DFT results

Ba2CrPaO6 (Fm-3m) | DFT-r2SCAN | magnetic moment 0.00 μB/formula unit
V5Se8 (P-1) | DFT-PBEsol | magnetic moment 0.00 μB/formula unit